Formula & Symmetry & Functional & Result \\
\hline
Zn$_{2}$TiGeO$_{6}$ & R3 & DFT-PBE & volume of the conventional unit cell (hexagonal axes, 30 atoms) 307.1 Å³ \\
AlB2-type TiB2 & P6/mmm & DFT-PBE & volume of the unit cell (3 atoms) 25.64 Å³ \\
LiFeCr$_{4}$S$_{8}$ & F$\bar{4}$3m & DFT-r2SCAN & volume of the unit cell (Z = 4) 996.8 Å³ \\
Ta$_{2}$RuAu & Pmm2 & DFT-r2SCAN & cell volume V (72 atoms) 1200 Å³ \\
Sc$_{3}$In$_{2}$Al$_{3}$N$_{8}$ & Cm & MACE-MPA-0 (machine-learned potential) & unit cell volume 345.8 Å³; number of formula units Z 2 \\
SrRuTeO$_{6}$ & P312 & vdW-DF2 & unit-cell volume 136.9 Å³; number of formula units Z 1 \\
BaP$_{8}$ & P$\bar{1}$ & DFT-r2SCAN & unit cell volume (18 atoms) 405.5 Å³; volume per atom 22.53 Å³ \\
CoAlCu & I4mm & OFR2 & cell volume 68.82 Å³; number of formula units Z 2 \\
Mn$_{2}$Cu$_{5}$Au$_{5}$ & C2/m & DFT-r2SCAN & unit cell volume (Z = 2) 352.3 Å³ \\
Au$_{5}$InF$_{8}$ & R$\bar{3}$m & DFT-PBEsol & unit cell volume (hexagonal axes) 655.5 Å³; number of atoms in the cell 42; volume per atom 15.61 Å³ \\
Al$_{3}$VO$_{6}$ & P1 & r2SCAN+U & cell volume V 267.3 Å³; number of formula units Z 3 \\
KO & P$\bar{6}$2m & MACE-MPA-0+D3(BJ) (machine-learned potential) & cell volume 216.7 Å³; number of atoms in the cell 12 \\